When LiScBi [P4/nmm] is calculated with r2SCAN+rVV10 (remark: the magnetic order is undecided), the total magnetic moment per formula unit is 0.94 μB. When BaFe2O4 [C2] is calculated with r2SCAN+U, the magnetic moment per formula unit is 0.00 μB. We ran DFT-LDA on MnCo4InGa2 [Pmmm] (remark: another spin order may be lower) and found that its total spin moment per formula unit is 4.94 μB. When orthorhombic V4GaC2 [Cmcm, no. 63] is calculated with r2SCAN meta-GGA (remark: the magnetic order is undecided), the magnetic moment is 0.00 μB/formula unit. When orthorhombic Y2ZrO5 [Cmcm, no. 63] is calculated with r2SCAN meta-GGA, the total spin moment per formula unit is 0.00 μB. When orthorhombic Cs2CuMnS4 [Fddd, no. 70] is calculated with DFT (PBE), the magnetic moment is 0.00 μB per formula unit. When hexagonal TlTaSe3 [P6_3mc, no. 186] is calculated with DFT (PBE), the magnetic moment is 0.00 μB per formula unit. We ran r2SCAN+rVV10 on triclinic FeIn2SiSe6 [P-1, no. 2] and found that its net magnetic moment is 0.00 μB per formula unit.